Simulation summary

With r²SCAN, we obtain for N on O's site next to Zn on Al's site in alpha-Al2O3 [R-3c] a binding energy (positive if they attract) (N_O(+2) + Zn_Al(0) → N_O–Zn_Al(+2)) of 1.37 eV, a binding energy (positive if they attract) (N_O(+1) + Zn_Al(-1) → N_O–Zn_Al(0)) of 1.06 eV, a binding energy (positive if they attract) (N_O(0) + Zn_Al(-1) → N_O–Zn_Al(-1)) of 0.22 eV and a binding energy (positive if they attract) (N_O(-1) + Zn_Al(-1) → N_O–Zn_Al(-2)) of -0.64 eV.
Calculations on a C–Li defect pair (C_O–Li_i) in monoclinic hafnium oxide [P21/c] with HSE06 yield a binding energy (positive if they attract) (Fermi level at mid-gap) of 0.42 eV and a binding energy (positive if they attract) (between neutral defects) of 3.26 eV.